DFT results

1. Y3SeS2F3 (space group R32): DFT-PBEsol K_0 107 GPa
2. CdSiO3 (space group C2/c): DFT (r2SCAN) energy above the ground-state hull 21 meV/atom, cohesive energy (E_coh) 5.20 eV per atom, density 5.13 g/cm3; vs experimental value: CdSiO3 (P21/c): density = 4.928 g/cm³
3. Ca3Pd3Sn (space group Cmcm): DFT (r2SCAN) formation energy per atom -0.74 eV per atom
4. TaHfSr2O6 (space group Fm-3m): DFT (r2SCAN) shortest Ta–O distance 2.01 angstrom, shortest Hf–O distance 2.07 angstrom, shortest Sr–O distance 2.88 angstrom
5. zircon-type tantalum borate (110) on γ-Bi2MoO6(110): r²SCAN+rVV10 ideal work of separation 1.09 J m⁻², shortest interfacial contact distance 2.01 angstrom, interface dipole Δ 1.52 eV
6. Ba10(PO4)6S (space group P-3): DFT (r2SCAN) specific heat at constant volume at 298 K 0.378 J/g·K
7. aluminum tetraoxycarbide (space group Cmc21), Si_Al, Wyckoff position 8b at (0.23, 0.34, 0.79): r²SCAN with HSE06 band edges number of unpaired electrons in the +1 charge state 0.00, number of unpaired electrons in the 0 charge state 1, number of unpaired electrons in the -1 charge state 0.00
8. Pt2P (space group Cmc21): DFT (r2SCAN) mean interband ε″ (800–2500 nm) 34